DFT (r2SCAN) run on monoclinic V2PdAu2 (C2/m) finished: volume of the unit cell (10 atoms) = 157.4 Å³
vdW-DF3-opt1 run on SrTe (P63/mmc) finished: volume of the unit cell = 146.2 Å³, number of formula units Z = 2
DFT-PBEsol run on MgGeO2 (P3m1) finished: volume of the unit cell (12 atoms) = 170.1 Å³
DFT (LDA) run on antifluorite K2Te finished: cell volume V = 497.1 Å³, number of atoms in the cell = 12
EAM (force field) run on tetragonal TaTiMoPt (I4/mmm) finished: conventional cell volume (Z = 4) = 268.1 Å³
DFT (r2SCAN) run on tetragonal LiCu5B12O24 (I-4) finished: unit-cell volume (84 atoms) = 736.7 Å³
r²SCAN+rVV10 run on RbGaSe3 (R-3) finished: cell volume (hexagonal axes, 90 atoms) = 2757 Å³, volume per atom = 30.63 Å³
DFT (r2SCAN) run on Al2Mo3N6 (P63/mcm) finished: unit cell volume = 212.3 Å³, number of atoms in the cell = 22
DFT (r2SCAN) run on monoclinic EuB2S4 (P21/c) finished: unit-cell volume = 518.6 Å³, number of atoms in the cell = 28
DFT-PBEsol run on orthorhombic MgSeO4 (Cmcm) finished: volume of the conventional unit cell = 293.0 Å³, number of atoms in the cell = 24
DFT-PBEsol run on tetragonal Mn2NiGaN (P4/mmm) finished: unit cell volume (5 atoms) = 52.76 Å³, volume per atom = 10.55 Å³
PET-OMAD-S (machine-learned potential) run on trigonal MgCdSe2 (P3m1) finished: cell volume V = 108.7 Å³, number of formula units Z = 1, volume per atom = 27.17 Å³
DFT (r2SCAN) run on monoclinic Tl4Si5O12 (C2/c) finished: unit cell volume (84 atoms) = 1418 Å³, volume per atom = 16.88 Å³
DFT (LDA) run on hexagonal TaC (P63/mmc) finished: unit cell volume = 50.52 Å³, number of formula units Z = 2
DFT (r2SCAN) run on orthorhombic Rb2Zn3S4 (Ibam) finished: unit-cell volume (Z = 4) = 864.4 Å³
DFT-PBE run on tetragonal YTiGe (I4/mmm) finished: unit cell volume = 254.4 Å³, number of formula units Z = 4